Q: What does r2SCAN give for Na₂PtH₆ in Fm-3m?
A: The heat of formation is -0.44 eV per atom.

Task: estimate the r2SCAN result for BaPdSbO₆ in P312.
Answer: heat of formation -1.47 eV per atom

Q: What does optPBE-vdW give for Nb₂CuSn in P4/mmm?
A: The heat of formation is -0.04 eV per atom.

Task: estimate the HSE06 result for Cd₂Pb₃S₃Se₂ in R-3m (remark: doubtful: it includes the strain energy of another functional's geometry).
Answer: heat of formation -0.57 eV per atom